First-principles data

* FrLu$_{2}$Se$_{4}$Tl [No. 166]: HSEsol conventional cell volume (hexagonal axes) 697.7 Å³, number of atoms in the cell 24
* KScHf2O6 [Amm2]: PBEsol conventional cell volume 270.8 Å³, number of formula units Z 2
* ordered K$_{0.5}$Rb$_{0.5}$CdF$_{3}$ [No. 225]: r²SCAN+D3(BJ) conventional cell volume (40 atoms) 675.2 Å³
* Cu$_{2}$IrSc$_{8}$ [No. 12]: r2SCAN conventional cell volume 445.1 Å³, number of formula units Z 2
* BaF$_{6}$W [No. 225]: SevenNet-l3i5 (machine-learned potential) conventional cell volume (32 atoms) 789.2 Å³
* Ba$_{3}$O$_{8}$Sb$_{2}$ [No. 166]: r2SCAN conventional cell volume (hexagonal axes) 684.5 Å³, number of formula units Z 3, volume per atom 17.55 Å³
* ordered Cs$_{1.5}$Rb$_{0.5}$LiInI$_{6}$ [No. 160]: PET-MAD-S 1.6 (machine-learned potential) conventional cell volume (hexagonal axes) 2470 Å³, number of atoms in the cell 60, volume per atom 41.17 Å³
* LuS$_{4}$Sb [No. 15]: SevenNet-0 (machine-learned potential) conventional cell volume 539.5 Å³, number of formula units Z 4
* ordered RbGeCl$_{1.5}$I$_{1.5}$ [No. 47]: PET-OMat-S (machine-learned potential) conventional cell volume 363.2 Å³, number of atoms in the cell 10
* Ge$_{4}$IrNi$_{4}$PdSi$_{2}$ [No. 107]: OFR2 conventional cell volume 328.1 Å³, number of atoms in the cell 24, volume per atom 13.67 Å³
* TiVO4 [P-421m]: SevenNet-l3i5 (machine-learned potential) conventional cell volume 126.0 Å³, number of formula units Z 2
* BaSr$_{2}$Te$_{3}$ [No. 164]: PBEsol conventional cell volume 227.5 Å³, number of atoms in the cell 6
* Co$_{12}$P$_{7}$Zr$_{2}$ [No. 174]: PBE conventional cell volume 243.8 Å³, number of atoms in the cell 21, volume per atom 11.61 Å³
* rhombohedral perovskite CsGeI$_{3}$: B3PW91 conventional cell volume (hexagonal axes, 15 atoms) 697.7 Å³
* Ca$_{2}$LaO$_{7}$Ru$_{2}$ [No. 36]: r²SCAN+rVV10 conventional cell volume (48 atoms) 599.5 Å³, volume per atom 12.49 Å³
* Mg$_{3}$Rh$_{4}$Ta [No. 166]: LDA conventional cell volume (hexagonal axes, Z = 3) 347.6 Å³, volume per atom 14.48 Å³
* Al$_{2}$O$_{5}$Si [No. 58]: PBE conventional cell volume (32 atoms) 352.9 Å³
* Co7LuCa2P3 [I-4m2, No. 119]: HSE06 (remark: doubtful: the cell isn't fully relaxed) conventional cell volume 423.8 Å³, number of atoms in the cell 26, volume per atom 16.30 Å³
* BeCl$_{3}$H$_{4}$N [No. 1]: r²SCAN+rVV10 conventional cell volume 489.2 Å³, number of atoms in the cell 36, volume per atom 13.59 Å³
* MoTa$_{4}$ [No. 2]: PET-OMat-S (machine-learned potential) conventional cell volume 88.69 Å³, number of formula units Z 1
* Ca$_{2}$LaO$_{6}$Ta [No. 87]: MACE-MPA-0 (machine-learned potential) conventional cell volume (Z = 2) 296.9 Å³, volume per atom 14.85 Å³
* ordered In$_{0.5}$Ga$_{0.5}$N [No. 156]: PET-OMat-S (machine-learned potential) conventional cell volume 55.63 Å³, number of atoms in the cell 4, volume per atom 13.91 Å³
* TiSi3O8 [Immm]: MACE-MPA-0 (machine-learned potential) conventional cell volume 208.5 Å³, number of atoms in the cell 24
* AlMoNb$_{2}$ [No. 123]: PET-OMat-S (machine-learned potential) conventional cell volume (Z = 1) 68.19 Å³
* Cu$_{2}$Ni [No. 164]: MACE-MPA-0 (machine-learned potential) conventional cell volume 34.64 Å³, number of atoms in the cell 3
* Ba$_{5}$BiPd$_{2}$ [No. 140]: r2SCAN conventional cell volume 1223 Å³, number of atoms in the cell 32
* HgPbS [No. 31]: LDA conventional cell volume 163.5 Å³, number of atoms in the cell 6
* P$_{2}$Rh$_{2}$Y [No. 129]: SevenNet-l3i5 (machine-learned potential) conventional cell volume 162.2 Å³, number of atoms in the cell 10
* K$_{2}$MoO$_{6}$Ti [No. 160]: r2SCAN conventional cell volume (hexagonal axes, 30 atoms) 371.1 Å³
* BrCl$_{2}$Y [No. 1]: r²SCAN+D3(BJ)-ATM conventional cell volume 257.8 Å³, number of atoms in the cell 8
* Hf$_{2}$O$_{6}$Sn [No. 164]: MACE-MPA-0 (machine-learned potential) conventional cell volume 98.78 Å³, number of formula units Z 1
* CoSeCl [C2/m]: rVV10 conventional cell volume 231.5 Å³, number of atoms in the cell 12, volume per atom 19.29 Å³